[r2SCAN] monoclinic Sr2Ag6InGa (#12): heat of formation = -0.2 eV atom⁻¹